First-principles data

| Crystal | Symmetry | Method | Remark | Result |
|---|---|---|---|---|
| Ba2SrPbF4Cl2I2 | Pm | PBEsol | - | conventional cell volume (Z = 1) 292.8 Å³; volume per atom 24.40 Å³ |
| tetragonal BaCa₄Mg | P4/mmm | WC | - | conventional cell volume (6 atoms) 231.3 Å³; volume per atom 38.55 Å³ |
| pyrite-type SnO2 | Pa-3 | rigid-ion Morse (force field) | - | conventional cell volume 133.3 Å³; number of atoms in the cell 12 |
| orthorhombic Nb₁₅V | Cmmm | GFN1-xTB (tight binding) | - | conventional cell volume 588.0 Å³; number of formula units Z 2; volume per atom 18.37 Å³ |
| tetragonal RbWN₂F | P4/mmm | PET-MAD-S 1.6 (machine-learned potential) | - | conventional cell volume (Z = 1) 67.82 Å³; volume per atom 13.56 Å³ |
| tetragonal SrEuFe₄P₄ | P4/mmm | r2SCAN | - | conventional cell volume 171.2 Å³; number of formula units Z 1; volume per atom 17.12 Å³ |
| trigonal TlAu₃S₂ | P3̄m1 | r²SCAN+rVV10 | - | conventional cell volume 147.7 Å³; number of formula units Z 1; volume per atom 24.61 Å³ |
| BaMo2O6 | P-31m | r2SCAN | - | conventional cell volume 138.0 Å³; number of formula units Z 1; volume per atom 15.33 Å³ |
| rhombohedral ScIn₂AlO₆ | R3 | LDA | - | conventional cell volume (hexagonal axes, 30 atoms) 332.5 Å³ |
| rhombohedral MgHgZn₃Te₅ | R3m | r2SCAN | - | conventional cell volume (hexagonal axes) 927.5 Å³; number of formula units Z 3; volume per atom 30.92 Å³ |
| orthorhombic BaFe₂Ga₃ | Cmcm | r2SCAN | - | conventional cell volume 457.7 Å³; number of atoms in the cell 24 |
| rhombohedral SbSeCl | R3̄m | SevenNet-0+D3(BJ) (machine-learned potential) | doubtful: it relaxed to a cell whose proportions differ from the given one's by over 8% | conventional cell volume (hexagonal axes, Z = 6) 499.5 Å³ |